Within r²SCAN, Ba2Pd4AuGe3 [P-4m2] is found to have an EFG tensor eigenvalue V_zz for Ba of 1.54 ×10²¹ V/m², a η of the EFG at Ba of 0.75, a magnitude of the Ba quadrupole coupling constant of 8.78 MHz and a highest Ba NQR frequency of 4.78 MHz.

The (110) surface of BaGeAs2 [I-42d] (13.2 Å film) was studied in HSE06, where its calculated smallest direct gap equals 1.647 eV.

FeIr2Pd [R-3m] was studied in r²SCAN, where its d_NN(Fe–Ir) equals 2.58 Å and its minimum Pd–Pd interatomic distance equals 2.72 Å.

Within r2SCAN with HSE06 band edges, antisite S on the Zn sublattice (S_{Zn}) in ordered Cd0.5Zn0.5S [P-4m2] is found to have a zero-phonon line (ZPL) for hole capture at q = -1 of 1.77 eV, a reorganization energy for hole capture by the q = -1 defect of 1.06 eV, a mean phonon energy of the q → q + 1 hole-capture transition with q = -1 of 15 meV, a Huang–Rhys factor S (lower bound, hole capture, q = -1) of 70.0, a classical activation energy for non-radiative capture of a hole by the defect with charge -1 of 0.12 eV and a PL peak position for radiative hole capture by the -1 charge state of 0.71 eV.

Within r²SCAN, K2MgRuH6 [P-3m1] is found to have an energy separation between the two highest valence bands of 0.00 eV.

Within r²SCAN, Mg2VRh5B2 [P4/mbm] is found to have a largest on-site spin moment (sphere-integrated) of 0.66 Bohr magnetons and an E(best non-AM order) − E(best AM order) of -0.6 meV per magnetic atom.

Within HSE06, CuBrCl [Cm] is found to have a calculated bandgap of 2.4 eV.

Within r²SCAN, Bi in place of Ge or Si at the interface of SiO2 on Si0.75Ge0.25(001) (1.66×10¹⁴ per cm²) (remark: the reference site may not be converged; an idealized interface; this method failed its lab check) is found to have a segregation energy from bulk Si0.75Ge0.25 of -0.04 eV.